{"compound": "a-B0.58Si0.42O1.54N0.12", "method": "r2SCAN+rVV10", "remark": "a learned potential made the glass; the cells have voids", "longitudinal sound velocity v_l [km s⁻¹]": 5.03, "S-wave velocity [km s⁻¹]": 2.90}
{"compound": "Li3Y3USe8", "space_group": "R-3m", "method": "r2SCAN+rVV10", "electron density-of-states effective mass [m₀]": 7.4, "300 K effective density of conduction-band states N_C [cm^-3]": 5.1e+20, "gap to the next-higher conduction band in the same spin channel [eV]": 0.08, "hole mass [m₀]": 14, "hole density-of-states effective mass [m₀]": 11, "N_v at 300 K [cm^-3]": 8.9e+20}